| compound | space group | case | theory | remark | result |
|---|---|---|---|---|---|
| Ba3SiSe5 | I4/mcm | - | MACE-MPA-0 (machine-learned potential) | - | lowest optical-branch frequency at the BZ center (negative for an imaginary mode) 17.44 1/cm |
| NiIn2Te4 | P-3m1 | - | r²SCAN+rVV10 | - | spin-spiral energy gain over the lowest collinear state 1.2 meV per magnetic atom; twist rate of the spin spiral 570 ° per nm; spin-spiral period 6 Å; angular deviation δθ from collinearity for the nearest twisted spin pair in the magnetic spiral 60 deg |
| NaAs2S3 | Cm | - | r²SCAN+rVV10 | - | hole density-of-states effective mass 2.7 m0; hole effective density of states (Nv) at room temperature 1.1e+20 cm⁻³; splitting of the top two valence bands 0.61 eV |
| Sn5Se7 | C2/m | - | DFT (PBEsol) | - | heat of formation -0.4 eV per atom |
| Ba2SrO3 | Immm | +1.5% uniaxial strain parallel to [010] | hybrid DFT (HSE06) | - | calculated minimum vertical band gap 3.675 eV |
| LaYTeO6 | P-31c | - | DFT (r2SCAN) | - | electronic dielectric constant 3.65; ionic permittivity 15.7; refractive index 1.91; birefringence 0.096; below-gap reflectance 0.098; clamped-ion polarisability 15.1 Å³ per formula unit |
| Tl2Sm2NpS6 | C2/m | - | hybrid DFT (HSE06) | 4f levels left out | calculated bandgap energy 2.2 eV |
| SmAu2Al2 | P4/nmm | - | DFT (r2SCAN) | - | ε″ (interband, 3 eV) 9.7; ε″ (interband, 5 eV) 8.0 |
| Pb4Hg3S6Se | R3m | at 1 GPa | DFT (r2SCAN) | without LO-TO splitting | ω_max(Γ) 278 1/cm |
| rutile SnO2 | P42/mnm | - | DFT (r2SCAN) | - | Fröhlich polaron binding energy Ep (hole) 188 meV; Fröhlich binding energy for electrons 72 meV |
| Ag2Fe2ZrO5 | P1 | - | r²SCAN+U | the magnetic order is undecided | largest atomic magnetic moment 3.44 μB; saturation magnetic polarisation Js 0.34 T; energy of the lowest non-ferromagnetic order relative to the ferromagnetic state -38 meV per magnetic atom |
| Cs3UPu2S6 | C2/m | - | r²SCAN+rVV10 | - | convex hull distance ΔE_hull 0.0 meV per atom; cohesive energy per atom 4.75 eV per atom; D_calc 6.04 g/cc |
| rhombohedral FeF3 | - | - | hybrid DFT (HSE06) | - | calculated bandgap energy 5.5 eV |
| Ba5SrAu5 | C2/m | (001) surface plane, top layer Ba, then BaAu | DFT (r2SCAN) | - | work function Φ 2.3 eV |
| InGa15As16 | P3m1 | - | DFT (r2SCAN) | - | net magnetic moment μ 0.0 Bohr magnetons per atom |
| coulsellite (Na3CaMg3AlF14) | - | electron transport | HSE06 + SOC | - | Seebeck coefficient at 900 K and a carrier concentration of 1e+18 cm⁻³ -560 uV/K; Seebeck coefficient at 900 K and a carrier concentration of 1e+19 cm⁻³ -363 uV/K; Seebeck coefficient at 900 K and a carrier concentration of 1e+20 cm⁻³ -176 uV/K |
| HfFe2P2 | P-3m1 | - | DFT (r2SCAN) | - | largest sphere-integrated spin magnetic moment 1.93 μB |
| KAmBr3 | Cmcm | - | r²SCAN+rVV10 | - | NN Am–Br separation 2.97 Å; NN K–Br separation 3.23 Å |
| ScPt2ZnGa2 | P-3m1 | - | DFT (r2SCAN) | - | Fermi-level density of states g(EF) in the presence of SOC 0.41 per eV per atom |
| Pb2SeBr2 | R-3m | - | rVV10 | without LO-TO splitting | ω_max(Γ) 137 1/cm |
| ZnRh2O4 spinel | - | - | DFT (r2SCAN) | - | heat of formation -1.1 eV per atom |
| AgBr(100) [Fm-3m]/NaBr(100) [Fm-3m] interface, lattice match 2 | - | - | r²SCAN+rVV10 | - | ideal work of separation (W_sep) 0.351 J m⁻²; shortest interatomic distance across the interface 2.87 Å; potential step due to the interface dipole 1.00 eV |
| LiAgZnF4 | Imma | - | DFT (r2SCAN) | - | me* 0.59 m0 |
| Sc3MgRh4 | R-3m | - | DFT (r2SCAN) | - | reflectivity (450 nm) 34 %; reflectivity (550 nm) 49 %; reflectivity (633 nm) 59 %; reflectivity (650 nm) 60 % |